DFT results

HgMg₂Te₄Zn in I4̄2m by r²SCAN -> unit cell volume 524.3 Å³, number of formula units Z 2